formula; symmetry; functional; unit cell volume (8 atoms) [Å³]
trigonal MgZnSSe; P3m1, No. 156; PET-OMAD-S (machine-learned potential); 179.9